r2SCAN predicts that ScRuAl2 in P21/m, No. 11 has a volume of the conventional unit cell of 133.8 Å³, a number of formula units Z of 2 and a volume per atom of 16.72 Å³.
r²SCAN+rVV10 gives Ba2OS in Pmn21 a volume of the conventional unit cell (Z = 2) of 215.4 Å³.
r2SCAN predicts that NaLiV2O6 in C2/c, No. 15 has a volume of the conventional unit cell (40 atoms) of 532.8 Å³.
r2SCAN gives Hf5Mn4Ni in P4/mmm, No. 123 a volume of the conventional unit cell of 165.9 Å³ and a number of formula units Z of 1.
r2SCAN gives PbMgSi2O6 in C2/c, No. 15 a volume of the conventional unit cell of 472.4 Å³ and a number of formula units Z of 4.
r2SCAN predicts that FeCu4Pd4 in I4/mmm has a volume of the conventional unit cell (Z = 2) of 238.3 Å³.
MACE-MPA-0 (machine-learned potential) gives SrGe2 in I4/mmm a volume of the conventional unit cell of 176.4 Å³ and a number of formula units Z of 2.
HSE06 predicts that Sc2GaAl3 in R-3m, No. 166 has a volume of the conventional unit cell (hexagonal axes, 18 atoms) of 320.6 Å³.
HSE06+D3 gives CsK2Sb in Fm-3m a volume of the conventional unit cell (16 atoms) of 586.7 Å³.
r2SCAN gives Ga2AlBP4 in I-42m a volume of the conventional unit cell of 285.7 Å³ and a number of atoms in the cell of 16.
PBEsol gives Ba2ZrTiO6 in Pmm2, No. 25 a volume of the conventional unit cell of 137.2 Å³, a number of formula units Z of 1 and a volume per atom of 13.72 Å³.
non-SCC DFTB (tight binding) gives high quartz (SiO2) a volume of the conventional unit cell of 117.2 Å³ and a number of formula units Z of 3.
r2SCAN gives KSb(PO4)2 in R-3, No. 148 a volume of the conventional unit cell (hexagonal axes, Z = 3) of 504.0 Å³.
r2SCAN predicts that BaTh2NpN5 in Immm has a volume of the conventional unit cell (Z = 2) of 316.4 Å³.
r2SCAN gives Mg3ZnO4 in Cmmm, No. 65 a volume of the conventional unit cell of 149.9 Å³, a number of formula units Z of 2 and a volume per atom of 9.371 Å³.
HSEsol predicts that Hg4CdSe5 in I-4m2 has a volume of the conventional unit cell of 565.6 Å³ and a number of formula units Z of 2.
r²SCAN+U gives KRh2VO6 in Cmc21, No. 36 a volume of the conventional unit cell (40 atoms) of 588.4 Å³ and a volume per atom of 14.71 Å³.
r²SCAN+rVV10 gives Zr3O7 in P-1 a volume of the conventional unit cell of 932.0 Å³ and a number of formula units Z of 8.
revPBE predicts that ZrSe3 in P21/m, No. 11 has a volume of the conventional unit cell of 258.4 Å³ and a number of formula units Z of 2.
r2SCAN predicts that Li2TiSe3 in C2/m, No. 12 has a volume of the conventional unit cell (24 atoms) of 459.4 Å³ and a volume per atom of 19.14 Å³.
r2SCAN gives BaAg2Zn3 in Cmcm, No. 63 a volume of the conventional unit cell (Z = 4) of 515.0 Å³ and a volume per atom of 21.46 Å³.
r²SCAN+rVV10 predicts that Ba2NpSe2S2 in I4/mmm, No. 139 has a volume of the conventional unit cell (Z = 2) of 442.7 Å³ and a volume per atom of 31.62 Å³.
PBEsol predicts that La3RhO7 in Cmcm, No. 63 has a volume of the conventional unit cell of 616.4 Å³, a number of formula units Z of 4 and a volume per atom of 14.01 Å³.
r2SCAN gives Zr3Co2In3 in P-62m, No. 189 a volume of the conventional unit cell (Z = 1) of 152.6 Å³.
PET-MAD-S 1.6 (machine-learned potential) gives Ti5AlPb2 in I4/mcm, No. 140 a volume of the conventional unit cell of 595.6 Å³ and a number of formula units Z of 4.
rVV10 gives HfZr2S2Te3Se in Cm, No. 8 a volume of the conventional unit cell (Z = 2) of 513.3 Å³ and a volume per atom of 28.51 Å³.
r2SCAN gives Ag16Hg7PdGe8O32 in P1, No. 1 a volume of the conventional unit cell (Z = 1) of 939.5 Å³.
r2SCAN gives GdPtAs in P63/mmc, No. 194 a volume of the conventional unit cell of 247.4 Å³, a number of formula units Z of 4 and a volume per atom of 20.62 Å³.
r2SCAN gives BaCeN2 in P63/mmc, No. 194 a volume of the conventional unit cell of 147.4 Å³ and a number of atoms in the cell of 8.
r²SCAN+D4 predicts that I2O5 in Fdd2, No. 43 has a volume of the conventional unit cell of 905.5 Å³ and a number of formula units Z of 8.
r2SCAN gives TiMn5Co6 in Immm a volume of the conventional unit cell of 283.0 Å³, a number of atoms in the cell of 24 and a volume per atom of 11.79 Å³.
r2SCAN gives GdC6 in P6/mmm, No. 191 a volume of the conventional unit cell of 74.06 Å³, a number of formula units Z of 1 and a volume per atom of 10.58 Å³.